First-principles data

We ran GGA-PBEsol on Pt7Ge3Si (P-6m2) and found that its unit cell volume (11 atoms) is 172.1 Å³ and its volume per atom is 15.65 Å³.

When LiMg2 (P63/mmc) is calculated with MEAM (force field), the unit cell volume (6 atoms) is 130.0 Å³.

When BaLu2ZnSe5 (I4/mcm) is calculated with GGA-PBEsol, the unit cell volume is 851.7 Å³, the number of formula units Z is 4 and the volume per atom is 23.66 Å³.

We ran GGA-PBEsol on BaTaNO2 (P4mm) and found that its unit cell volume (Z = 1) is 69.41 Å³.